DFT results

According to r²SCAN, Y2NiPt in Pmn21 has a distance to the convex hull of 0.0 meV atom⁻¹, a cohesive energy of 5.51 eV atom⁻¹, an electronic density of states at the Fermi level N(EF) of 0.66 per eV per atom, a bare Sommerfeld coefficient of 6.24 mJ/(mol K²), a D_calc of 8.46 g cm⁻³ and a formation energy E_f calculated with spin–orbit coupling (SOC) of -0.860 eV atom⁻¹.

According to PBEsol+DMFT, La3CoBi in R-3m has an electronic heat capacity coefficient of 11.025 mJ/(mol K²).

At the r²SCAN level, Ca3Ni2P3 in Cmcm shows a distance to the convex hull of 63 meV atom⁻¹, a cohesive energy of 4.25 eV atom⁻¹, an electronic density of states at the Fermi level N(EF) of 0.29 per eV per atom, a bare Sommerfeld coefficient of 5.52 mJ/(mol K²) and a D_calc of 3.71 g cm⁻³.

At the r²SCAN level, Mg5Zn3 in Cmmm shows a distance to the convex hull of 58 meV atom⁻¹, a cohesive energy of 1.66 eV atom⁻¹, an electronic density of states at the Fermi level N(EF) of 0.32 per eV per atom, a bare Sommerfeld coefficient of 6.00 mJ/(mol K²) and a D_calc of 3.54 g cm⁻³.

According to r2SCAN+U+rVV10, K2AgCu2Cl6 in C2/m has a distance to the convex hull of 58 meV atom⁻¹, an electronic density of states at the Fermi level N(EF) of 0.24 per eV per atom, a bare Sommerfeld coefficient of 6.2 mJ/(mol K²) and a D_calc of 3.20 g cm⁻³.

At the r²SCAN level, V2Ru5GaB2 in P4/mbm shows a distance to the convex hull of 65 meV atom⁻¹, a cohesive energy of 6.02 eV atom⁻¹, an electronic density of states at the Fermi level N(EF) of 0.46 per eV per atom, a bare Sommerfeld coefficient of 10.8 mJ/(mol K²) and a D_calc of 9.59 g cm⁻³.

At the r²SCAN level, Rh2Zn3Ga2 in C2/m shows a distance to the convex hull of 37 meV atom⁻¹, a cohesive energy of 3.43 eV atom⁻¹, an electronic density of states at the Fermi level N(EF) of 0.26 per eV per atom, a bare Sommerfeld coefficient of 4.27 mJ/(mol K²) and a D_calc of 9.34 g cm⁻³.

At the r2SCAN, harmonic level, zinc blende SnGe shows a DFT (r2SCAN) vibrational entropy at T = 298 K of 74.6 J/(mol K), a r2SCAN maximum zone-center phonon frequency without the nonanalytic correction of 236 1/cm, a most negative vibrational frequency with the r2SCAN meta-GGA (0 if all frequencies are real) of 0 1/cm, a lowest optical phonon frequency ω_opt(Γ) in r2SCAN (< 0 if imaginary) of 236 1/cm, an average phonon frequency ⟨ω⟩ calculated with r2SCAN of 152 1/cm and a r2SCAN-calculated energy of zero-point motion of 28.2 meV atom⁻¹.

According to r2SCAN+U, Sc2V3O8 in P-1 has a vibrational entropy at 50 K of 5 J/(mol K), a vibrational entropy at 100 K of 32 J/(mol K), a vibrational entropy at 200 K of 120 J/(mol K), a vibrational entropy at 298 K of 204 J/(mol K), a vibrational entropy at 600 K of 396 J/(mol K) and a vibrational entropy at 1000 K of 554 J/(mol K).

According to PBEsol+DMFT, Co2CuAl4 in C2/m has an electronic heat capacity coefficient of 19.355 mJ/(mol K²).

At the r2SCAN+rVV10 level, MgZnTe2 in Pna21 shows an isochoric molar heat capacity at 50 K of 40.0 J/(mol K), an isochoric molar heat capacity at 100 K of 69.2 J/(mol K), an isochoric molar heat capacity at 200 K of 89.6 J/(mol K), an isochoric molar heat capacity at 298 K of 94.8 J/(mol K), an isochoric molar heat capacity at 600 K of 98.4 J/(mol K) and an isochoric molar heat capacity at 1000 K of 99.2 J/(mol K).

At the PET-OMat, harmonic, at constant volume, on a structure that the potential relaxed and DFT didn't level, BaLaMnF7 in P21/c shows a harmonic heat capacity at 298 K by a learned potential of 226 J/(mol K).